Calculated properties

At the PET-MAD-S 1.6 (machine-learned potential) level, Ge2W (I4/mmm) shows a unit-cell volume of 90.12 Å³, a number of atoms in the cell of 6 and a volume per atom of 15.02 Å³.

According to GGA-PBE, In2GaPAs2 (P3m1, No. 156) has a unit-cell volume (Z = 1) of 159.6 Å³ and a volume per atom of 26.60 Å³.

At the r²SCAN level, ZrTa2N4 (Cmcm) shows a cell volume of 313.0 Å³ and a number of atoms in the cell of 28.

According to GGA-PBEsol, the yttrium aluminum arsenide Y5AlAs6 (P-6m2, No. 187) has a unit-cell volume of 339.6 Å³ and a number of atoms in the cell of 12.

At the PET-OMat-S (machine-learned potential) level, MnGaGe (P4/nmm) shows a cell volume of 90.90 Å³ and a number of atoms in the cell of 6.

At the r2SCAN+D3(BJ)-ATM level, double perovskite Na2LiAlH6 shows a conventional cell volume of 378.6 Å³ and a number of formula units Z of 4.

At the r²SCAN level, scandium orthotantalate (I-4m2, No. 119) shows a volume of the unit cell (12 atoms) of 157.8 Å³ and a volume per atom of 13.15 Å³.

According to GFN1-xTB (tight binding), the indium gallium aluminum nitride In5Ga2AlN8 (P3m1, No. 156) has a conventional cell volume of 247.9 Å³ and a number of formula units Z of 1.